| crystal | symmetry | case | expt. | functional | result |
|---|---|---|---|---|---|
| In3GaP4 | P-43m | - | - | r2SCAN | modulus of rigidity 38 GPa; Young's modulus of elasticity 98 GPa |
| Bi4SiSe7 | P-3m1, trigonal | p-type conduction | - | HSE06 with spin–orbit coupling | thermopower at room temperature for a doping level of 1e+18 cm⁻³ 475 μV K⁻¹; thermopower at room temperature for a doping level of 1e+19 cm⁻³ 310 μV K⁻¹; thermopower at room temperature for a doping level of 1e+20 cm⁻³ 177 μV K⁻¹ |
| defect chalcopyrite zinc gallium selenide | I-4, tetragonal | - | - | PBEsol | E_form -0.61 eV per atom |
| TlAgS | P4/nmm, tetragonal | - | TlAgS (phase not stated): formation enthalpy -73.3 kJ/mol, or -0.253 eV/atom (298 K, EMF) | HSE06 | E_form -0.24 eV per atom |